First-principles data

When an oxygen antisite on the nitrogen site (O_N) in gamma-tantalum oxynitride (Wyckoff position 4i (0.05, 0, 0.86)) is calculated with r²SCAN with HSE06 band edges (remark: further charges may be stable), the transition level above valence band (+1/0) is 3.36 eV and the transition level below conduction band (+1/0) is 0.01 eV.
We ran DD-RSH-CAM on N vacancy in MgZrN2 (space group I41/amd) (remark: further charges may be stable) and found that its transition level above valence band (+3/+2) is 0.86 eV, its transition level below conduction band (+3/+2) is 0.88 eV, its transition level above valence band (+2/+1) is 1.54 eV, its transition level below conduction band (+2/+1) is 0.21 eV, its transition level above valence band (+1/0) is 1.75 eV and its transition level below conduction band (+1/0) is 0.00 eV.
We ran r²SCAN with HSE06 band edges on tin incorporated on the bismuth sublattice (Sn_Bi) in rhombohedral BiAlO3 (space group R3c, No. 161) and found that its transition level above valence band (+1/-1) is 2.44 eV and its transition level below conduction band (+1/-1) is 1.70 eV.
We ran HSE06 on chromium incorporated on the gallium sublattice (Cr_Ga) in gallium(III) sulfide (space group Imm2, No. 44) and found that its transition level above valence band (0/-1) is 1.08 eV and its transition level below conduction band (0/-1) is 1.51 eV.
We ran DD-RSH-CAM on lithium incorporated on the cadmium sublattice (Li_Cd) in Cd3 O2 S1 (space group Cc, No. 9) (4a site at (0.06, 0.4, 0.04)) and found that its transition level above valence band (+1/0) is 0.17 eV, its transition level below conduction band (+1/0) is 1.41 eV, its transition level above valence band (0/-1) is 0.73 eV and its transition level below conduction band (0/-1) is 0.85 eV.
We ran DD-RSH-CAM on Ta on Ga's site in zinc-blende GaAs (space group F-43m) and found that its transition level above valence band (+2/+1) is 0.23 eV, its transition level below conduction band (+2/+1) is 1.30 eV, its transition level above valence band (+1/0) is 0.61 eV and its transition level below conduction band (+1/0) is 0.91 eV.
When interstitial H in Ag2ZnSiS4 (space group Pc) is calculated with HSE06, the transition level above valence band (+1/-1) is 1.95 eV and the transition level below conduction band (+1/-1) is 1.00 eV.
We ran HSE06 on scandium incorporated on the aluminum site (Sc_Al) in amorphous O0.6364Zr0.1818Al0.1818 (average over sites) (remark: this method failed its lab check; a learned potential made the glass; the carrier often lies away from the defect) and found that its transition level above valence band (+1/0) is 0.81 eV, its transition level below conduction band (+1/0) is 4.46 eV, its transition level above valence band (0/-1) is 4.69 eV and its transition level below conduction band (0/-1) is 0.59 eV.